Simulation summary

We ran PBEsol on Ti2WVSi4 (Pmmm) and found that its conventional cell volume is 110.7 Å³ and its number of formula units Z is 1.
When cubic O$_{4}$Pt$_{3}$Tl (Fm$\bar{3}$m) is calculated with r²SCAN, the conventional cell volume (Z = 8) is 908.8 Å³.
When hexagonal AlSn$_{3}$ (P$\bar{6}$m2) is calculated with PET-OMat-S (machine-learned potential), the conventional cell volume is 102.7 Å³, the number of atoms in the cell is 4 and the volume per atom is 25.67 Å³.
When Cs2La2SSe3 (P3m1) is calculated with WC, the conventional cell volume (8 atoms) is 272.3 Å³.
We ran PBEsol on Sr2Mg2Pt2Si3Ge (C2) and found that its conventional cell volume (20 atoms) is 384.8 Å³.
We ran PBEsol on rhombohedral CoNiO$_{3}$ (R$\bar{3}$) and found that its conventional cell volume (hexagonal axes, Z = 6) is 257.5 Å³ and its volume per atom is 8.583 Å³.
When hexagonal AlBN$_{2}$ (P$\bar{6}$m2) is calculated with LDA, the conventional cell volume (Z = 1) is 43.43 Å³.
When tetragonal CN$_{3}$Nb$_{2}$V$_{2}$ (P4mm) is calculated with PBEsol, the conventional cell volume (8 atoms) is 77.79 Å³.
We ran PBEsol on zinc-blende InP (F$\bar{4}$3m) and found that its conventional cell volume (8 atoms) is 203.1 Å³.
When tetragonal F$_{4}$PbPd (I4/mcm) is calculated with r²SCAN, the conventional cell volume (24 atoms) is 375.1 Å³.
When hexagonal Co$_{6}$MgP$_{4}$ (P$\bar{6}$m2) is calculated with vdW-DF3-opt2, the conventional cell volume (Z = 1) is 123.3 Å³ and the volume per atom is 11.21 Å³.
When VP2 (P6/mmm) is calculated with SG4, the conventional cell volume is 37.42 Å³ and the number of formula units Z is 1.
When monoclinic FO$_{4}$VZr (C2/m) is calculated with r²SCAN, the conventional cell volume is 378.2 Å³, the number of formula units Z is 4 and the volume per atom is 13.51 Å³.
When orthorhombic Nb$_{11}$Ru (Immm) is calculated with r²SCAN, the conventional cell volume is 421.2 Å³ and the number of formula units Z is 2.
We ran PET-OMat-S (machine-learned potential) on trigonal Si$_{3}$Sn (P3m1) and found that its conventional cell volume is 95.73 Å³ and its number of formula units Z is 1.
When orthorhombic F$_{7}$Mg$_{2}$NaSr (Imma) is calculated with r²SCAN, the conventional cell volume (Z = 4) is 563.6 Å³.
We ran PET-OMAD-S (machine-learned potential) on InGa3Al3P7 (R3m) and found that its conventional cell volume (hexagonal axes) is 881.4 Å³ and its number of atoms in the cell is 42.
We ran PET-MAD-S 1.6 (machine-learned potential) on CGaZr$_{2}$ MAX phase and found that its conventional cell volume (8 atoms) is 136.1 Å³.
When rhombohedral C$_{2}$MgO$_{6}$Rb$_{2}$ (R$\bar{3}$m) is calculated with r²SCAN, the conventional cell volume (hexagonal axes) is 433.0 Å³ and the number of formula units Z is 3.
We ran PBEsol on tetragonal AlGa$_{4}$Ir (I4/mcm) and found that its conventional cell volume (24 atoms) is 393.5 Å³.
When hexagonal BaPd$_{5}$ (P6/mmm) is calculated with r²SCAN, the conventional cell volume (Z = 1) is 116.2 Å³.
We ran PET-OMat-S (machine-learned potential) on orthorhombic PTi$_{2}$ (Pnma) and found that its conventional cell volume is 177.2 Å³ and its number of formula units Z is 4.
We ran r²SCAN on trigonal C$_{5}$Si$_{2}$TiW$_{2}$ (P3m1) and found that its conventional cell volume (10 atoms) is 119.4 Å³.
When orthorhombic Bi$_{2}$Se$_{3}$ (Pmmn) is calculated with r²SCAN+rVV10, the conventional cell volume is 902.1 Å³ and the number of atoms in the cell is 30.